DFT results

With r2SCAN+rVV10, we obtain for Br6 Cl2 Mg1 Na6 (space group Fm-3m, cubic) a mean Bader atomic volume of sodium of 9.3 Å3, a mean Bader atomic volume of magnesium of 6.0 Å3, a mean Bader atomic volume of bromine of 40.7 Å3 and a mean Bader atomic volume of chlorine of 36.4 Å3. With HSE06, we obtain for Cd2 Hg2 Te5 Zn1 (space group Cm, monoclinic) an atomic volume of 34.0 Å³/atom. With PBEsol+DMFT, we obtain for Ru3Pt (space group Pm-3m) a largest paramagnetic-state d-shell local moment at long times of 0.145 Bohr magnetons, an instantaneous d-shell moment (maximum over sites) of 1.594 Bohr magnetons and a quasiparticle mass enhancement factor m*/m_b of 1.218. With r2SCAN, we obtain for Al1 Ge1 Y2 (space group Amm2, orthorhombic) (remark: metallic, and in good metals electrons carry most of the heat) a bulk modulus divided by modulus of rigidity of 1.38, a longitudinal wave velocity of 5.59 km s⁻¹, a transverse acoustic velocity of 3.39 km s⁻¹, a Debye-averaged speed of sound of 3.75 km s⁻¹, a characteristic Debye temperature Θ of 388 K and a minimum lattice thermal conductivity of 0.83 W/(m·K). With r2SCAN, we obtain for Au1 Ba2 Mg1 (space group P4/mmm, tetragonal) an unscreened Drude plasma energy of 4.15 eV, a lowest bare plasma energy over all polarisations of 4.05 eV, a lowest plasmon energy ħω_pl of 8.38 eV, a solar absorptance α_s (opaque) of 43 %, a luminous transmittance of a 10 nm thick film of 36 % and a width of the energy range where the principal components of Re ε differ in sign of 0.00 eV. With r2SCAN, we obtain for In1 Pd7 S2 (space group I4/mmm, tetragonal) a width of the energy range where the principal components of Re ε differ in sign of 0.00 eV and an average interband ε₂ between 800 and 2500 nm of 40. Calculations on Hf2SnC MAX phase (space group P63/mmc) with HSE06 yield an atomic volume of 17.3 Å³/atom. Calculations on a Ga-site vacancy (V_Ga) in Ag2 Ga1 In1 Te4 (space group I-4, tetragonal) with r2SCAN+rVV10 with HSE06 band edges (remark: further charges may be stable) yield an E(0/−) - E_VBM of 0.07 eV, an E_CBM - E(0/−) of 1.06 eV, an E(−/3−) - E_VBM of 0.70 eV and an E_CBM - E(−/3−) of 0.43 eV. Calculations on B2 Br4 Cl6 N2 P2 (space group Cmce, orthorhombic) with r2SCAN+rVV10 yield a zz component of the N electric-field-gradient tensor in its principal axis system of -5.44 ×10²¹ V/m², a N-site field-gradient asymmetry parameter of 0.90, a N quadrupolar coupling constant C_Q (absolute value) of 2.69 MHz, a highest pure quadrupole resonance frequency of nitrogen of 2.62 MHz, a zz component of the Br electric-field-gradient tensor in its principal axis system of 44.4 ×10²¹ V/m² and a Br-site field-gradient asymmetry parameter of 0.07. With r2SCAN+rVV10, we obtain for C8H16Cl2O2Pt (space group C2/c, monoclinic) a distance to the convex hull of 161 meV per atom, an atomization energy per atom of 4.20 eV/atom, a density ρ of 2.35 g/cm^3 and a spin-orbit-corrected formation energy per atom of -0.282 eV/atom. Calculations on Ca2 Cu2 Ge3 (space group Cmcm, orthorhombic) with r2SCAN yield a Cu 3d orbital occupancy per atom of 9.8, a copper 3d band centre (filled states only, Fermi level at zero) of -3.03 eV, a Ge 4s orbital occupancy per atom of 1.5, a germanium 4s band centre (filled states only, Fermi level at zero) of -8.63 eV, a Ge 4p orbital occupancy per atom of 3.5 and a germanium 4p band centre (filled states only, Fermi level at zero) of -2.71 eV. Calculations on Ag1 Ge1 Pt5 (space group P4/mmm, tetragonal) with r2SCAN yield a DOS at E_F of 0.67 per eV per atom.